First-principles data

* benitoite-type KMgP<sub>3</sub>O<sub>9</sub>, mobile holes (h⁺): HSE06 + SOC Seebeck coefficient at 300 K (doping 1e+18 per cm³) 705 μV/K, Seebeck coefficient at 300 K (doping 1e+19 per cm³) 506 μV/K, Seebeck coefficient at 300 K (doping 1e+20 per cm³) 308 μV/K, Seebeck coefficient at 300 K (doping 1e+21 per cm³) 114 μV/K